{"compound": "ScGaAl2N4", "space_group": "P-42m", "method": "MACE-MPA-0 (machine-learned potential)", "shear modulus (Hill average) [GPa]": 84.43, "Young's modulus (Hill average) [GPa]": 218.0, "elastic constant C11 [GPa]": 230.0, "elastic constant C12 [GPa]": 142.2, "elastic constant C13 [GPa]": 140.6, "elastic constant C33 [GPa]": 260.9}
{"compound": "PdTl6O2", "space_group": "P-31m", "method": "HSE06", "volume [Å³ per atom]": 24}
{"compound": "TlBa2NiO5", "space_group": "Imma", "method": "r2SCAN+U", "largest atomic moment [μB]": 1.80, "magnetisation [T]": 0.00, "size of the spin polarisation at Fermi level [%]": 0.0, "lead of parallel spins over the best other order [meV per magnetic atom]": -165}
{"compound": "In", "space_group": "I41/amd", "method": "PBEsol", "density of states within about 0.2 eV of the Fermi level [states/eV per atom]": 0.543}
{"compound": "Bi₂NBr₂F", "space_group": "Pm", "method": "r2SCAN+rVV10", "volume [Å³ per atom]": 22}
{"compound": "BeBCN3", "space_group": "P21", "method": "r²SCAN", "volume [Å³ per atom]": 8}
{"compound": "sodium magnesium zinc hydride Na₂MgZnH₆", "space_group": "R-3", "method": "r²SCAN", "density [g/cm³]": 2.28, "energy above competing phases [meV/atom]": 70, "cohesive energy [eV/atom]": 2.11}
{"compound": "silver magnesium tin sulfide Ag₂MgSnS₄", "space_group": "P-42m", "method": "r²SCAN", "density [g/cm³]": 4.24, "cohesive energy [eV/atom]": 3.47}
{"compound": "Al₄As₂PSb", "space_group": "Pm", "system": "neutral Va_{As} center (site 1 of 2), 32-atom supercell", "method": "PBE", "net spin moment of the cell [μB]": 0.924, "largest spin moment on one atom [μB]": 0.044}
{"compound": "calcium tungsten nitride CaWN₃", "space_group": "P1", "method": "PBEsol", "density [g/cm³]": 6.65}
{"compound": "GaGeSe", "space_group": "P-3m1", "method": "r2SCAN+rVV10", "mean electron mass within the layers [mₑ]": 0.14}
{"compound": "potassium gold sulfide K₃AuS₂", "space_group": "Ibam", "method": "r2SCAN+rVV10", "formation energy [eV per atom]": -1.0}
{"compound": "sodium mercury cadmium chloride Na₈HgCd₃Cl₁₆", "space_group": "Pm", "method": "r²SCAN", "density [g/cm³]": 3.16, "energy above competing phases [meV/atom]": 42, "cohesive energy [eV/atom]": 2.87}
{"compound": "iron cobalt silicide FeCo₅Si₂", "space_group": "P4/mmm", "method": "r²SCAN", "density [g/cm³]": 7.86, "energy above competing phases [meV/atom]": -6, "cohesive energy [eV/atom]": 5.04, "states at Fermi level [per eV per atom]": 0.39}
{"compound": "C3Se2Cl4", "space_group": "P21/m", "method": "r2SCAN+rVV10", "density [g/cm³]": 2.93, "energy above competing phases [meV/atom]": 258, "cohesive energy [eV/atom]": 3.79}
{"compound": "cobalt nickel silicide CoNi₃Si₈", "space_group": "C2/m", "method": "LDA", "volume [Å³ per atom]": 13}
{"compound": "ringwoodite (magnesium orthosilicate)", "method": "PBEsol", "formation energy [eV per atom]": -2.9, "measured": "formation enthalpy = -2133.2 kJ/mol (γ (spinel), 298 K, assessed from calorimetry and phase equilibria)"}
{"compound": "Rb2FeO3", "space_group": "Cmcm", "system": "double counting: following, kelvin: 600", "method": "PBEsol+DMFT at 600 K", "magnetic ions' share of the states at the poorer edge of the gap by DMFT, taken as 0 if there is no gap or a wide band sets it [%]": 39}
{"compound": "cesium thallium oxide CsTlO", "space_group": "C2/m", "method": "r2SCAN+rVV10", "volume [Å³ per atom]": 27}
{"compound": "antifluorite potassium telluride", "system": "at 3 GPa", "method": "PBEsol", "bulk modulus [GPa]": 27}
{"compound": "4H-SiC cell containing 1 extra C and 2 extra N (structure no. 274687)", "method": "PBEsol", "energy from the start [eV]": -0.62}
{"compound": "copper cobalt iodide Cu₂CoI₄", "space_group": "I-42m", "method": "HSE06", "formation energy [eV per atom]": -0.5}
{"compound": "YMnAs2", "space_group": "P21/m", "method": "r²SCAN", "density [g/cm³]": 6.18, "energy above competing phases [meV/atom]": 137, "cohesive energy [eV/atom]": 4.27, "states at Fermi level [per eV per atom]": 0.29}
{"compound": "silver zinc nitride AgZnN", "space_group": "F-43m", "method": "WC", "density of states within about 0.2 eV of the Fermi level [states/eV per atom]": 0.233, "mean Fermi velocity [10⁵ m/s]": 3.043}